Calculated properties

YAgTeSe (P21) | r²SCAN and r²SCAN+rVV10 (remark: signs depend on the cell's orientation) | linear electro-optic coefficient r52 -0.35 pm/V | linear electro-optic coefficient r41 0.26 pm/V
TaTeO5 (P1) | DFT-r2SCAN (remark: signs depend on the cell's orientation) | linear electro-optic coefficient r62 -9.67 pm/V | linear electro-optic coefficient r53 -5.90 pm/V | linear electro-optic coefficient r21 -5.56 pm/V | linear electro-optic coefficient r32 -5.49 pm/V | linear electro-optic coefficient r11 -4.45 pm/V | linear electro-optic coefficient r31 -3.49 pm/V
BiGeF7 (P21) | DFT-r2SCAN (remark: signs depend on the cell's orientation) | linear electro-optic coefficient r12 -1.91 pm/V | linear electro-optic coefficient r22 -1.68 pm/V | linear electro-optic coefficient r61 -1.45 pm/V | linear electro-optic coefficient r43 -1.03 pm/V | linear electro-optic coefficient r32 -0.41 pm/V | linear electro-optic coefficient r63 -0.26 pm/V
TlSmP2Se6 (P21) | r²SCAN and r²SCAN+rVV10 (remark: signs depend on the cell's orientation) | linear electro-optic coefficient r32 -0.16 pm/V | linear electro-optic coefficient r52 0.16 pm/V
Na2PtSe2 (Cmc21) | DFT-r2SCAN (remark: signs depend on the cell's orientation) | linear electro-optic coefficient r51 -3.55 pm/V | linear electro-optic coefficient r33 1.63 pm/V | linear electro-optic coefficient r13 -1.54 pm/V | linear electro-optic coefficient r23 -1.29 pm/V | linear electro-optic coefficient r42 0.24 pm/V
Sr2CdAs2 (Cmc21) | r²SCAN and r²SCAN+rVV10 (remark: signs depend on the cell's orientation) | linear electro-optic coefficient r33 1.01 pm/V | linear electro-optic coefficient r13 0.37 pm/V | linear electro-optic coefficient r42 -0.26 pm/V | linear electro-optic coefficient r23 0.25 pm/V | linear electro-optic coefficient r51 -0.15 pm/V
BaZrGe2O7 (C2) | DFT-r2SCAN (remark: signs depend on the cell's orientation) | linear electro-optic coefficient r43 -2.30 pm/V | linear electro-optic coefficient r32 -2.29 pm/V | linear electro-optic coefficient r41 1.67 pm/V | linear electro-optic coefficient r12 -1.01 pm/V | linear electro-optic coefficient r52 0.88 pm/V | linear electro-optic coefficient r22 0.38 pm/V
Zn2SiO4 (zinc orthosilicate) (I-42m) | DFT-r2SCAN (remark: signs depend on the cell's orientation) | linear electro-optic coefficient r41 0.27 pm/V
Rb2TiF6 (rubidium hexafluorotitanate(IV)) (P63mc) | DFT-r2SCAN (remark: signs depend on the cell's orientation) | linear electro-optic coefficient r13 -0.75 pm/V | linear electro-optic coefficient r33 -0.49 pm/V | linear electro-optic coefficient r51 0.00 pm/V
KCa(CO3)F (potassium calcium fluorocarbonate) (P-6m2) | DFT-r2SCAN (remark: signs depend on the cell's orientation) | linear electro-optic coefficient r22 -4.05 pm/V
Sr3CaSn4O12 (Pm) | DFT-r2SCAN (remark: signs depend on the cell's orientation) | linear electro-optic coefficient r31 0.13 pm/V | linear electro-optic coefficient r53 0.10 pm/V | linear electro-optic coefficient r33 0.08 pm/V | linear electro-optic coefficient r23 0.04 pm/V
Ba2Y3Si2O8F5 (Pba2) | DFT-r2SCAN (remark: signs depend on the cell's orientation) | linear electro-optic coefficient r42 0.91 pm/V | linear electro-optic coefficient r23 0.78 pm/V | linear electro-optic coefficient r33 0.48 pm/V | linear electro-optic coefficient r51 -0.19 pm/V | linear electro-optic coefficient r13 -0.11 pm/V